r2SCAN+rVV10 gives orthorhombic Bi₂O₃ (Iba2) a unit cell volume (Z = 4) of 340.8 Å³.
r²SCAN gives tetragonal LaAu₂In₂ (I4/mmm) a unit cell volume of 240.3 Å³ and a number of formula units Z of 2.
PET-OMat-S (machine-learned potential) predicts that body-centered cubic K has a volume of the conventional unit cell (2 atoms) of 145.7 Å³.
r²SCAN predicts that tetragonal Ti₅VMn₄ (P4/mmm) has a unit-cell volume (10 atoms) of 147.7 Å³.
r²SCAN predicts that monoclinic Cu₂MnS₃ (C2/m) has a unit-cell volume (24 atoms) of 409.7 Å³.
vdW-DF-cx gives monoclinic HfMoN₂ (C2/m) a cell volume of 170.7 Å³, a number of atoms in the cell of 16 and a volume per atom of 10.67 Å³.
HISS gives tetragonal SrPtGe₃ (I4mm) a unit cell volume of 202.6 Å³ and a number of atoms in the cell of 10.
SevenNet-0 (machine-learned potential) predicts that orthorhombic Ca₂Mg₂OF₆ (Pmmn) has a volume of the unit cell of 285.1 Å³ and a number of atoms in the cell of 22.
GGA-PBE gives Ca2AuInO4 (P4/mmm) a volume of the unit cell of 117.7 Å³ and a number of formula units Z of 1.
PET-OMAD-S (machine-learned potential) gives trigonal In₃Ga₂BAs₆ (P3m1) a conventional cell volume (12 atoms) of 287.1 Å³.
GGA-PBEsol predicts that tetragonal WCo₃PtNi₃ (P4̄m2) has a cell volume V (Z = 1) of 91.81 Å³ and a volume per atom of 11.48 Å³.
r²SCAN predicts that monoclinic HfW₂ZrO₈ (P2/m) has a cell volume V of 143.9 Å³ and a number of formula units Z of 1.
WC gives CsCl-type SnTe a volume of the conventional unit cell of 55.38 Å³ and a number of atoms in the cell of 2.
r²SCAN gives Ir2O2F3 (Imm2) a cell volume (Z = 2) of 163.7 Å³ and a volume per atom of 11.69 Å³.
r²SCAN gives orthorhombic CaTc₂Ge₂ (Imma) a unit cell volume (20 atoms) of 376.4 Å³ and a volume per atom of 18.82 Å³.
r²SCAN gives cubic TiSiO₄ (F4̄3m) a conventional cell volume (24 atoms) of 491.1 Å³.
r²SCAN gives LiSc8(NH)(NH2)3F20 (P1) a unit cell volume of 483.6 Å³, a number of atoms in the cell of 40 and a volume per atom of 12.09 Å³.
r²SCAN predicts that monoclinic Ag₂GaTe₃ (Cc) has a unit cell volume of 738.2 Å³ and a number of formula units Z of 4.
HSE06 predicts that Al9In3N2 (P-3m1) has a cell volume (14 atoms) of 244.7 Å³ and a volume per atom of 17.48 Å³.
r²SCAN predicts that tetragonal Zr₄FeCo₃ (I4/mmm) has a unit-cell volume of 262.8 Å³ and a number of formula units Z of 2.
PBE+D3(BJ) gives trigonal SnPtS₄ (P3m1) a conventional cell volume (6 atoms) of 123.0 Å³.
GFN1-xTB (tight binding) gives tetragonal InGaP₂ (P4̄m2) a unit cell volume of 192.8 Å³ and a number of formula units Z of 2.
SCAN+rVV10 predicts that Rb2K3AuO2Te (Pmm2) has a conventional cell volume (Z = 1) of 276.9 Å³.
HSE06 gives trigonal Lu₂ZrN₃ (P3̄m1) a unit cell volume (Z = 1) of 76.70 Å³ and a volume per atom of 12.78 Å³.